First-principles data

| Formula | Symmetry | System | Method | Remark | Result |
|---|---|---|---|---|---|
| ordered In₀.₇₅Al₀.₂₅Sb | I4̄2m, No. 121 | Mg_Al center, under the most favorable growth conditions for the defect | r²SCAN+rVV10 with HSE06 band edges | - | defect formation energy at the valence band maximum (q = 0) 0.70 eV; defect formation energy at the valence band maximum (q = -1) 0.72 eV |
| ordered In₁.₇₅Ga₀.₂₅O₃ | C2/c, No. 15 | Mg_In center, 4a site, fractional coordinates 0, 0, 0, growth limit where the defect forms most readily | r²SCAN with HSE06 band edges | further charges may be stable | defect formation energy at the valence band maximum (q = +1) 2.31 eV; defect formation energy at the valence band maximum (q = 0) 2.23 eV; defect formation energy at the valence band maximum (q = -1) 3.06 eV |
| Cu₂CdGeTe₃S | Cm, No. 8 | Hᵢ center, under the most favorable growth conditions for the defect | r²SCAN+rVV10 with HSE06 band edges | further charges may be stable | defect formation energy at the valence band maximum (q = +1) 1.27 eV; defect formation energy at the valence band maximum (q = -1) 2.71 eV |
| CaGa₂S₄ (calcium gallium sulfide) | Fddd, No. 70 | Mg_Ga center, 32h position, fractional coordinates 0.09, 0.3, 0.25, optimal growth conditions for forming this defect | r²SCAN with HSE06 band edges | further charges may be stable | defect formation energy at the valence band maximum (q = 0) 1.58 eV; defect formation energy at the valence band maximum (q = -1) 2.23 eV |